- low-temperature NiMg₂H₄: DFT-r2SCAN 1D u_rms(Mg) at 0 K 0.061 Å, 1D u_rms(Ni) at 0 K 0.043 Å, 1D u_rms(H) at 0 K 0.148 Å
- TiTa2O6 [P-1]: DFT-r2SCAN cell volume per atom 11.4 Å³/atom
- Sc4MgPtCu2 [R-3m]: DFT-r2SCAN avg. Bader charge (Sc) 1.44 e, avg. Bader charge (Mg) 1.12 e, avg. Bader charge (Pt) -2.52 e, avg. Bader charge (Cu) -2.18 e
- Ir₇PdSi₄ [I4̄2m, tetragonal]: HSE12 calculated electronic band gap 0.00 eV
- BiSbTe [Pnma, orthorhombic], 300 K: r2SCAN+rVV10 median speed of heat-carrying phonons along the highest-κ direction 0.95 km s⁻¹, median relaxation time of heat-carrying phonons along the highest-κ direction 10 ps
- CuNiS2 [Cmc21]: DFT-r2SCAN E_f -0.37 eV atom⁻¹
- Sn₂Rh₂Ca [P4/nmm, tetragonal]: DFT-r2SCAN Rh–Sn nearest-neighbor distance 2.59 Å, Ca–Sn nearest-neighbor distance 3.38 Å
- Sn₆Co₆Ti [P6/mmm, hexagonal]: DFT-r2SCAN (remark: metallic, and in good metals electrons carry most of the heat) ratio of bulk to shear moduli (K/G) 1.95, longitudinal sound velocity 4.97 km s⁻¹, transverse speed of sound 2.74 km s⁻¹, average sound velocity 3.05 km s⁻¹, characteristic Debye temperature Θ 361 K, minimum lattice thermal conductivity κ_min 0.92 W/m-K
- Ga₅N₃S₃ [Pmm2, orthorhombic]: r2SCAN+rVV10 calculated electronic band gap 0.00 eV
- Li₂O₂ [P6̄2m, hexagonal]: DFT-r2SCAN (remark: signs depend on the cell's orientation) e11 -0.22 C/m2
- RhNb₂Ti [P4mm, tetragonal]: DFT-r2SCAN interband ε_2 at 0.5 eV 103, interband ε_2 at 0.75 eV 85, interband ε_2 at 1 eV 66, interband ε_2 at 1.25 eV 50, interband ε_2 at 1.5 eV 37, interband ε_2 at 2 eV 25
- olivine ZnLi₂Br₄: DFT-r2SCAN hole eff. mass (a direction) 2.2 m_0, hole effective mass along [010] 2.4 m_0, hole effective mass along c 3.9 m_0